Calculated properties

[HSE] BiMg2FeO6 [R3]: conventional cell volume (hexagonal axes, Z = 3) = 330.6 Å³